When orthorhombic Al1 As2 Ga3 P2 [Fmm2, #42] is calculated with TM (remark: doubtful: the cell isn't fully relaxed), the cell volume V is 680.8 Å³, the number of atoms in the cell is 32 and the volume per atom is 21.27 Å³.
When tetragonal Fe9 S6 Se2 [I4/mmm, #139] is calculated with SevenNet-l3i5 (machine-learned potential), the unit-cell volume is 491.9 Å³ and the number of formula units Z is 2.
We ran optB88-vdW on rhombohedral Cl2 K5 N1 [R-3m, #166] and found that its unit cell volume (hexagonal axes) is 711.1 Å³ and its number of atoms in the cell is 24.
When monoclinic Co2 Ir1 Mo2 Si4 [Cm, #8] is calculated with DFT (PBEsol), the unit cell volume is 257.7 Å³ and the number of formula units Z is 2.
When Sr2MgWO6 [I4/m] is calculated with DFT (r2SCAN), the unit cell volume is 248.2 Å³, the number of formula units Z is 2 and the volume per atom is 12.41 Å³.
We ran Stillinger-Weber (force field) on tetragonal ordered CdS0.6Te0.4 [I-4m2, #119] and found that its unit cell volume is 564.3 Å³ and its number of atoms in the cell is 20.
When hexagonal Al1 Co3 Sc2 [P6_3/mmc, #194] is calculated with DFT (r2SCAN), the unit cell volume (12 atoms) is 175.7 Å³.
We ran DFT (r2SCAN) on rock-salt VC [Fm-3m] and found that its cell volume is 71.39 Å³ and its number of atoms in the cell is 8.
We ran PET-MAD-S 1.6 (machine-learned potential) on hexagonal Ba2 Ge1 Si1 Zn2 [P-6m2, #187] and found that its volume of the conventional unit cell is 162.7 Å³ and its number of atoms in the cell is 6.
We ran DFT (r2SCAN) on tetragonal Ba1 O6 Pb1 Ta2 [P4/mmm, #123] and found that its cell volume V (10 atoms) is 135.6 Å³.
When Mg2LaY2 [Cmcm] is calculated with DFT (PBEsol), the unit cell volume (20 atoms) is 573.6 Å³ and the volume per atom is 28.68 Å³.
We ran PET-OMATPES (a learned potential that was trained on r2SCAN), at its own relaxed structure and not DFT's on cubic C6 Cr23 [Fm-3m, #225] and found that its volume of the conventional unit cell (Z = 4) is 1155 Å³.